{"formula": "orthorhombic Cl2 N2 O4 Pd1 Rb2", "sg": "Cmce, #64", "case": "neutral Cu interstitial, 44 atoms/cell", "xc": "r2SCAN+D3(BJ)", "net spin magnetization integrated over the cell [Bohr magnetons]": 1, "largest local spin magnetic moment μ_spin [Bohr magnetons]": 0.260}
{"formula": "olivine-type CoPO4", "case": "substitutional As impurity at the P site, As doping level: 25%", "xc": "DFT (r2SCAN)", "remark": "not the ground state", "net spin magnetization integrated over the cell [Bohr magnetons]": 16, "largest local spin magnetic moment μ_spin [Bohr magnetons]": 3.037}